First-principles data

monoclinic monocalcium dialuminate (CaAl4O7) (C2/c), electrons
functional: HSE06 + spin-orbit coupling
Seebeck coefficient at 600 K (doping 1e+18 per cm³): -481 μV/K
Seebeck coefficient at 600 K (doping 1e+19 per cm³): -286 μV/K
Seebeck coefficient at 600 K (doping 1e+20 per cm³): -115 μV/K

tetragonal K2Li(NH2)3 (P4_2/m), electrons
functional: HSE06 + spin-orbit coupling
Seebeck coefficient at 600 K (doping 1e+18 per cm³): -501 μV/K
Seebeck coefficient at 600 K (doping 1e+19 per cm³): -306 μV/K
Seebeck coefficient at 600 K (doping 1e+20 per cm³): -131 μV/K

α-stannous sulfide, electrons
functional: HSE06 + spin-orbit coupling
Seebeck coefficient at 600 K (doping 1e+18 per cm³): -433 μV/K
Seebeck coefficient at 600 K (doping 1e+19 per cm³): -242 μV/K
Seebeck coefficient at 600 K (doping 1e+20 per cm³): -89 μV/K

alpha-anhydrous magnesium sulfate, holes
functional: HSE06 + spin-orbit coupling
Seebeck coefficient at 600 K (doping 1e+18 per cm³): 772 μV/K
Seebeck coefficient at 600 K (doping 1e+19 per cm³): 574 μV/K
Seebeck coefficient at 600 K (doping 1e+20 per cm³): 378 μV/K
Seebeck coefficient at 600 K (doping 1e+21 per cm³): 190 μV/K

monoclinic Ag2HgSnSeS3 (Cm), electrons
functional: r2SCAN + spin-orbit coupling
remark: The undoped crystal's own electrons and holes change the coefficient by 10 μV/K or more up to 10¹⁸ per cm³ at 600 K and up to 10¹⁹ at 900 K, and the second set's often at heavier doping and lower temperature too. Those values hang on the gap, and on giving electrons and holes the same relaxation time. r2SCAN usually makes a gap too narrow. HSE06 gives these bands a gap of 0.83 eV
Seebeck coefficient at 600 K (doping 1e+18 per cm³): -156 μV/K
Seebeck coefficient at 600 K (doping 1e+19 per cm³): -118 μV/K
Seebeck coefficient at 600 K (doping 1e+20 per cm³): -48 μV/K

tetragonal AuInTe2 (I-42m), electrons
functional: HSE06 + spin-orbit coupling
Seebeck coefficient at 600 K (doping 1e+18 per cm³): -463 μV/K
Seebeck coefficient at 600 K (doping 1e+19 per cm³): -276 μV/K
Seebeck coefficient at 600 K (doping 1e+20 per cm³): -146 μV/K
Seebeck coefficient at 600 K (doping 1e+21 per cm³): -51 μV/K

γ-manganese tetraphosphide, electrons
functional: HSE06 + spin-orbit coupling
Seebeck coefficient at 600 K (doping 1e+18 per cm³): -737 μV/K
Seebeck coefficient at 600 K (doping 1e+19 per cm³): -538 μV/K
Seebeck coefficient at 600 K (doping 1e+20 per cm³): -340 μV/K
Seebeck coefficient at 600 K (doping 1e+21 per cm³): -144 μV/K

orthorhombic Zn7P10 (Fdd2), electrons
functional: r2SCAN + spin-orbit coupling
Seebeck coefficient at 600 K (doping 1e+18 per cm³): -598 μV/K
Seebeck coefficient at 600 K (doping 1e+19 per cm³): -402 μV/K
Seebeck coefficient at 600 K (doping 1e+20 per cm³): -215 μV/K

Sr2SnO4 (P42/ncm), electrons
functional: r2SCAN + spin-orbit coupling
Seebeck coefficient at 600 K (doping 1e+18 per cm³): -468 μV/K
Seebeck coefficient at 600 K (doping 1e+19 per cm³): -273 μV/K
Seebeck coefficient at 600 K (doping 1e+20 per cm³): -107 μV/K

monoclinic InGeS3 (C2/m), electrons
functional: HSE06 + spin-orbit coupling
Seebeck coefficient at 600 K (doping 1e+18 per cm³): -547 μV/K
Seebeck coefficient at 600 K (doping 1e+19 per cm³): -352 μV/K
Seebeck coefficient at 600 K (doping 1e+20 per cm³): -175 μV/K
Seebeck coefficient at 600 K (doping 1e+21 per cm³): -42 μV/K

inverse perovskite Ba3GeO (Pnma), electrons
functional: r2SCAN + spin-orbit coupling
remark: The undoped crystal's own electrons and holes change the coefficient by 10 μV/K or more up to 10¹⁸ per cm³ at 600 K and up to 10¹⁹ at 900 K, and the second set's often at heavier doping and lower temperature too. Those values hang on the gap, and on giving electrons and holes the same relaxation time. r2SCAN usually makes a gap too narrow. HSE06 gives these bands a gap of 0.57 eV
Seebeck coefficient at 600 K (doping 1e+18 per cm³): -218 μV/K
Seebeck coefficient at 600 K (doping 1e+19 per cm³): -325 μV/K
Seebeck coefficient at 600 K (doping 1e+20 per cm³): -171 μV/K
Seebeck coefficient at 600 K (doping 1e+21 per cm³): -73 μV/K

monoclinic Sr2LaTaO6 (P2_1/c), electrons
functional: HSE06 + spin-orbit coupling
Seebeck coefficient at 600 K (doping 1e+18 per cm³): -603 μV/K
Seebeck coefficient at 600 K (doping 1e+19 per cm³): -408 μV/K
Seebeck coefficient at 600 K (doping 1e+20 per cm³): -232 μV/K
Seebeck coefficient at 600 K (doping 1e+21 per cm³): -128 μV/K

cubic YRh3C (Pm-3m), electrons
functional: r2SCAN + spin-orbit coupling
remark: The undoped crystal's own electrons and holes change the coefficient by 10 μV/K or more up to 10²¹ per cm³ at 300 K, up to 10²¹ at 600 K and up to 10²¹ at 900 K, and the second set's often at heavier doping and lower temperature too. Those values hang on the overlap, and on giving electrons and holes the same relaxation time. r2SCAN can close a real gap. HSE06 gives these bands no gap
Seebeck coefficient at 600 K (doping 1e+18 per cm³): -12 μV/K
Seebeck coefficient at 600 K (doping 1e+19 per cm³): -12 μV/K
Seebeck coefficient at 600 K (doping 1e+20 per cm³): -14 μV/K
Seebeck coefficient at 600 K (doping 1e+21 per cm³): -23 μV/K

tetragonal CaCu2Si2 (I4/mmm), electrons
functional: r2SCAN + spin-orbit coupling
remark: The undoped crystal's own electrons and holes change the coefficient by 10 μV/K or more up to 10²¹ per cm³ at 300 K, up to 10²¹ at 600 K and up to 10²¹ at 900 K, and the second set's often at heavier doping and lower temperature too. Those values, of which some even have their sign reversed, hang on the overlap, and on giving electrons and holes the same relaxation time. r2SCAN can close a real gap
Seebeck coefficient at 600 K (doping 1e+18 per cm³): 3 μV/K
Seebeck coefficient at 600 K (doping 1e+19 per cm³): 3 μV/K
Seebeck coefficient at 600 K (doping 1e+20 per cm³): 3 μV/K
Seebeck coefficient at 600 K (doping 1e+21 per cm³): 3 μV/K

monoclinic C6H4N10S2Zn (C2/c), holes
functional: r2SCAN + spin-orbit coupling
remark: The undoped crystal's own electrons and holes change the coefficient by 10 μV/K or more up to 10¹⁸ per cm³ at 900 K, and the second set's often at heavier doping and lower temperature too. Those values hang on the gap, and on giving electrons and holes the same relaxation time. r2SCAN usually makes a gap too narrow. HSE06 gives these bands a gap of 2.39 eV; The holes are so heavy that they may hop rather than move in bands, which the calculation assumes
Seebeck coefficient at 600 K (doping 1e+18 per cm³): 786 μV/K
Seebeck coefficient at 600 K (doping 1e+19 per cm³): 587 μV/K
Seebeck coefficient at 600 K (doping 1e+20 per cm³): 389 μV/K
Seebeck coefficient at 600 K (doping 1e+21 per cm³): 191 μV/K